BiNaF₄ (space group P4/mmm) was studied in r2SCAN meta-GGA, where its calculated band-gap energy equals 4.24 eV. Co₂CrCa₄C₅ (space group C2/m) was studied in r2SCAN meta-GGA, where its avg. Bader vol. (Ca) equals 14.0 Å^3, its avg. Bader vol. (Cr) equals 18.4 Å^3, its avg. Bader vol. (Co) equals 20.5 Å^3 and its avg. Bader vol. (C) equals 15.7 Å^3. Within HSE06+BSE, BiKS₂ (space group P-3m1) is found to have an optical transition energy (median) of 3.646 eV. Rb₅Cu₅O₁₂ (space group C2/m) (temperature: 300) was studied in r2SCAN+U, where its largest eigenvalue of κ_lat (r2SCAN+U, phonon BTE, T = 300 K) equals 0.99 W/mK, its average lattice thermal conductivity of the isotopically pure crystal at 300 K (BTE, r2SCAN+U) equals 0.85 W/mK, its relative weight of four-phonon processes in the scattering of heat-conducting phonons at 300 K (r2SCAN+U Boltzmann transport) equals 25.1 %, its phonon mean free path at 50% cumulative lattice thermal conductivity at 300 K (BTE, r2SCAN+U) equals 12.4 nm, its r2SCAN+U phonon thermal conductivity in the a direction at 300 K from Boltzmann transport theory equals 0.87 W/mK and its b-axis lattice thermal conductivity κl at T = 300 K from Boltzmann transport theory at the r²SCAN+U level equals 0.88 W/mK. Within r2SCAN+U, YFeW2O8 (space group P-1) is found to have a number of 2p electrons per oxygen atom in filled states of 4.9 and an occupied O 2p band centre relative to the VBM of -5.11 eV. Within r2SCAN meta-GGA, Ga₅Ag₇Y (space group Imm2) is found to have an Im ε_inter at ħω = 0.5 eV of 97, an Im ε_inter at ħω = 0.75 eV of 76, an Im ε_inter at ħω = 1 eV of 71, an Im ε_inter at ħω = 1.25 eV of 46, an Im ε_inter at ħω = 1.5 eV of 38 and an Im ε_inter at ħω = 2 eV of 22. Within PET-OMat-S (machine-learned potential), ZnCu₂GeS₄ (space group Ama2) (-0.75% biaxial strain parallel to (100)) is found to have a V/N of 19.3 Å³ per atom. Mn_Zn in ZnSr₂SbP (space group P2₁/m) (at the chemical potential limit most favorable to the defect) was studied in r2SCAN+rVV10 with HSE06 band edges, where its formation energy E_f of the defect with charge +2 for a Fermi level at the top of the valence band equals 1.61 eV and its formation energy E_f of the defect with charge -1 for a Fermi level at the top of the valence band equals 1.58 eV. Ru₆TiSc₅ (space group Cmmm) was studied in r2SCAN meta-GGA, where its perceptual lightness L* equals 73, its a* value equals -3, its colour coordinate b* equals -2 and its metric chroma C*ab equals 4. Within r2SCAN meta-GGA, Sn₂Ti₅C₃ (space group R-3m) is found to have an occupied C 2p band centre relative to EF of -3.65 eV. Sr4Rh2Zn3 (space group C2/m) was studied in r2SCAN meta-GGA (remark: metallic, and in good metals electrons carry most of the heat), where its B/G equals 1.96, its speed of sound (longitudinal) equals 3.32 km s⁻¹, its shear sound velocity equals 1.83 km s⁻¹, its Debye sound velocity vD equals 2.04 km s⁻¹, its Debye temperature equals 203 K and its minimum lattice thermal conductivity equals 0.43 W/mK. Within r2SCAN+U, Np₂NaKBr₈ (space group P-1) is found to have an occupied Br 4p band centre relative to the VBM of -2.38 eV. Within r2SCAN+rVV10, Cr₂MgS₄ (space group P-3m1) is found to have a shear modulus μ of 36.8 GPa, a Young's modulus E of 90.0 GPa, a Poisson's ratio σ of 0.22, a calculated density of 3.49 g/cm^3, a bulk modulus −V(∂P/∂V) of 47.3 GPa and a universal anisotropy of 1.6. Within r2SCAN with HSE06 band edges, Hᵢ in CsSbF₆ (space group R-3) (remark: further charges may be stable) is found to have a zero-phonon line for hole capture in charge state 0 of 5.56 eV, a lattice reorganization energy λ (h⁺ capture, initial q = 0) of 2.39 eV, an average vibrational quantum for hole capture by a center of charge 0 of 53 meV, a classical barrier height Eb for nonradiative h⁺ capture at q = 0 of 1.05 eV, a PL peak position for radiative hole capture by the 0 charge state of 3.17 eV and an emission FWHM at 300 K for hole capture in charge state 0 of 0.95 eV. The (100) surface of Cd2ZnO3 (space group Imm2) (ending in Cd2ZnO3 over Cd2ZnO3, from the bulk band edges) was studied in HSE06 hybrid DFT, where its surface electron affinity equals 5.21 eV. orthorhombic ZnGeN2 (space group Pna21) was studied in GLLB-SC, where its calculated GLLB-SC direct–fundamental gap difference equals 0.00 eV. Within r2SCAN+rVV10 shifted to the HSE06 gap, CeTl₂As₂O₆ (space group C2/m) is found to have a calculated E_onset − Eg of 0.29 eV, an optical absorption edge at 10 μm⁻¹ (direct transitions only) of 3.09 eV, an optical absorption coefficient for vertical transitions at a wavelength of 589 nm of 0.15 per μm and a limiting efficiency of a 0.5-micrometre-thick solar cell based on the direct absorption spectrum of 15.6 %. tetragonal Mn₂Ca₃O₇ was studied in r2SCAN+U, where its energy separation to the next valence band of the same spin equals 0.05 eV. BaMoB₂O₆ (space group P-1) was studied in r2SCAN+U, where its energy above the convex hull equals 29 meV/atom and its calculated density equals 4.58 g/cm^3. B1 YN was studied in r2SCAN meta-GGA, where its √⟨u²⟩ per Cartesian component for Y at 298 K equals 0.059 Å and its √⟨u²⟩ per Cartesian component for N at 298 K equals 0.070 Å. SnAg₂SrSe₂S₂ (space group C2) was studied in r2SCAN + SOC (remark: The undoped crystal's own electrons and holes change the coefficient by 10 μV/K or more up to 10¹⁸ per cm³ at 600 K and up to 10¹⁹ at 900 K, and the second set's often at heavier doping and lower temperature too. Those values hang on the gap, and on giving electrons and holes the same relaxation time. r2SCAN usually makes a gap too narrow. HSE06 gives these bands a gap of 0.83 eV), where its thermoelectric power of the undoped crystal along its least conducting principal axis at 300 K equals -261 μV/K, its thermoelectric power of the undoped crystal along its least conducting principal axis at 600 K equals -153 μV/K and its thermoelectric power of the undoped crystal along its least conducting principal axis at 900 K equals -106 μV/K. Within r2SCAN meta-GGA, CuHo₃SiS₇ (space group P6₃) (temp. 300 K) is found to have an intragranular κ_lat along the a axis (grain size 100 nm) of 1.2 W/mK, an intragranular κ_lat along the b axis (grain size 100 nm) of 1.2 W/mK and a lattice thermal conductivity along the c axis within a single 100 nm grain of 1.7 W/mK. Within r2SCAN meta-GGA, Pa₂PN₅ (space group C2/c) is found to have a formation energy of -1.50 eV per atom. Within r2SCAN+rVV10 shifted to the HSE06 gap, C₁₆H₁₆N₄OS (space group P-1) is found to have a static index of refraction (electronic only) of 1.84, an optical permittivity ε_opt of 3.40, a real part of the complex refractive index at 589 nm of 1.94, a long-wavelength refractive-index anisotropy of 0.359, a Δn(589 nm) of 0.497 and an Abbe coefficient of 9.5.